First-principles data

- rhombohedral Hf₄C₃N (R-3m, rhombohedral): r²SCAN cell volume V (hexagonal axes, Z = 3) 295.2 Å³
- monoclinic Zn₂RbCsI₆ (Cm, monoclinic): HSE06 cell volume V 973.8 Å³, number of formula units Z 2
- monoclinic FeNiSmCaO₆ (Pc, monoclinic): r2SCAN+U cell volume V 217.2 Å³, number of formula units Z 2
- cooperite (platinum(II) sulfide): GFN1-xTB (tight binding) (remark: doubtful: it relaxed to a cell whose proportions differ from the given one's by over 8%) cell volume V (4 atoms) 74.54 Å³, volume per atom 18.64 Å³